Calculated properties

At the r2SCAN level, ZnSnSb2 (space group I-42d) shows a magnetic moment of 0.00 μB per formula unit.
According to BLYP, MgMn5Se6 (space group P-62m) (remark: another spin order may be lower) has a net magnetic moment of 24.96 μB per formula unit.